Computed values

crystal  symmetry  method  result
ErEuLiS3  No. 12  r2SCAN  formation enthalpy -2.2 eV atom⁻¹
MgRb2Te4Th  No. 10  r²SCAN+rVV10  Th quadrupolar coupling constant C_Q (absolute value) 753 MHz; highest Th NQR frequency 218 MHz